{"formula": "monoclinic OsC3O3Cl2", "sg": "C2/m, #12", "xc": "r²SCAN+rVV10", "E_coh (SOC) [eV atom⁻¹]": 5.59}
{"formula": "IrP2", "sg": "P21/c", "xc": "r2SCAN meta-GGA", "E_coh (SOC) [eV atom⁻¹]": 5.21}
{"formula": "Mg3Ir2H12", "sg": "Cm", "xc": "r2SCAN meta-GGA", "E_coh (SOC) [eV atom⁻¹]": 3.10}
{"formula": "rhombohedral MgIr3(SO4)6", "sg": "R3, #146", "xc": "r2SCAN meta-GGA", "E_coh (SOC) [eV atom⁻¹]": 4.44}